- CoNi3 in I4/mmm: HSE06 net magnetization 1.09 Bohr magnetons per atom [measured: Co0.25Ni0.75 (alloy, Fm-3m): saturation moment per atom 0.89 μB]
- Sr2PdF6 in Cmce: r2SCAN+SOC (remark: The holes are so heavy that they may hop rather than move in bands, which the calculation assumes) Seebeck coefficient Sb of the undoped material at 900 K -103 uV/K, Sc (undoped, 900 K) -188 uV/K
- K2U2PuS6 in C2/m: r2SCAN+rVV10 E_hull 28 meV per atom, E_coh 5.13 eV per atom, theoretical density 5.15 g cm⁻³
- La2HfN in Immm: PBEsol transverse sound velocity vt of the polycrystalline aggregate 1.812 km s⁻¹, Debye characteristic temperature from elastic data 206.8 K
- Nb4ZnSnC2 in P-6m2: PET-OMat-S (machine-learned potential) enthalpy of formation -0.41 eV per atom
- C5H5AgN2O4 in C2/c: r2SCAN+rVV10 electron effective mass 9.60 m0
- LaMgMnSnO6 in Pc: r2SCAN+U and HSE06 C44 64.5 GPa, C55 77.9 GPa, C66 81.5 GPa, C15 -20.3 GPa, C25 -10.6 GPa, C35 -11.8 GPa
- ZrNiAuAl in P63mc: r2SCAN Vzz(Zr) -6.85 ×10²¹ V/m², asymmetry parameter η of the Zr EFG tensor 0.00, Zr quadrupolar coupling constant CQ (absolute value) 29.1 MHz, Zr NQR frequency ν_NQR (highest line) 8.74 MHz, Vzz(Ni) 0.86 ×10²¹ V/m², asymmetry parameter η of the Ni EFG tensor 0.00